Simulation summary

VMg₃N₂Se₂ in Pc
functional: r²SCAN+rVV10
N(EF): 0.05 per eV per atom